| Formula | Space group | Case | Theory | Remark | Result |
|---|---|---|---|---|---|
| Au3Sc3S3Te2Se | Cm | - | hybrid DFT (HSE06) | - | computed band gap 0.9 eV |
| ZrMnCa₂O₆ | P2₁/c | T = 300 K | r2SCAN+U | - | frequency below which heat is carried in 100 nm grains (50%) 99 cm-1; frequency below which heat is carried in 100 nm grains (90%) 310 cm-1 |
| Sn₆CoYb₃ | Cmcm | - | DFT (r2SCAN) | - | field gradient Vzz (Co) 3.97 ×10²¹ V/m²; field gradient's asymmetry (Co) 0.81; quadrupole coupling size (Co) 40.3 MHz; highest NQR line (Co) 8.03 MHz |
| SrCu2SnSe4 | I222 | - | r2SCAN+rVV10 | - | volume 25 Å³ per atom |
| In0.5Ga0.5As/In0.3125Ga0.6875As on In0.375Al0.625As(001) | - | - | HSE06 + SOC | - | hole barrier from the first layer into the second 0.00230 eV; computed first layer's gap 0.703 eV; computed second layer's gap 0.719 eV |
| Al₂Se₂S | C2/m | - | r2SCAN+rVV10 | - | bulk over shear modulus 1.70; longitudinal sound speed 4.05 km/s; transverse sound speed 2.33 km/s; mean sound speed 2.58 km/s; Debye temperature 272 K; minimum lattice thermal conductivity 0.60 W/(m K) |
| CsN₃H₈ | C222₁ | - | r2SCAN+rVV10 | - | formation energy -0.4 eV per atom |
| amorphous Ta60Zr32Si8 oxide | - | - | r2SCAN+rVV10 | a learned potential made the glass | electronic dielectric constant 4.23; static dielectric constant 19.1 |
| Bi2Si2O7 | C2/m | interstitial Al | r2SCAN, against HSE06's band edges | - | defect's deepest level, from the nearer band edge 1.30 eV |
| La2BiHfO4 | P4/mmm | - | DFT (r2SCAN) | - | computed band gap 0.0 eV |
| AlInSr₂O₅ | Cmc2₁ | - | DFT (r2SCAN) | - | energy above hull 66 meV/atom; cohesive energy 5.41 eV/atom; density 5.31 g/cm³ |
| InCe₂S₅ | Pbam | - | hybrid DFT (HSE06) | - | sizes of the largest moments within atomic spheres (Ce) 0.90 μB; sizes of the largest moments within atomic spheres (S) 0.43 μB |
| MgCd4Te5 | I-4m2 | - | r2SCAN + SOC | - | undoped Seebeck coefficient (900 K) -502 μV/K |
| ZnPd₆Zr | P4/mmm | - | DFT (r2SCAN) | - | reflectance (450 nm) 56 %; reflectance (550 nm) 62 %; reflectance (633 nm) 59 %; reflectance (650 nm) 58 % |
| Cd₂ZnMgSe₄ | Cm | - | DFT-PBEsol | doubtful | static dielectric constant 10 |
| TiZrB₄(11-20) | P6/mmm | t_film = 7.7 Å | DFT (r2SCAN) | - | work function 4.2 eV |
| Y4Al2O9 | P21/c | at 600 K | DFT (r2SCAN) | - | frequency below which heat is carried (50%) 47 cm-1; frequency below which heat is carried (90%) 180 cm-1 |
| PdCa₄O₆(10-11) | R-3c | Ca termination above O, from the bulk band edges | DFT (r2SCAN) | - | surface ionization energy 4.7 eV |
| Sr2CaAl2P4 | C2/m | - | DFT (r2SCAN) | - | elastic constant (C46) -1.9 GPa |
| FeTaB(10-10) | P-62m | t_film = 15.3 Å | DFT-PBEsol | - | magnetic moment 0.0 μB per atom |
| Hg₂PbRb₃F₉ | P-3m1 | - | DFT (r2SCAN) | - | distance to the next valence band 1.54 eV |
| orthorhombic silver chromate | - | - | DFT (r2SCAN) | - | isochoric specific heat at 298 K 0.418 J/(g K) |
| Li3AgBr4 | I-42m | - | DFT (LDA) | doubtful | hole mass (harmonic mean over directions) 1.132 m_e |
| Al₂B₁₂H₁₂ | Fm-3 | - | DFT (r2SCAN) | - | volume 11 Å³ per atom |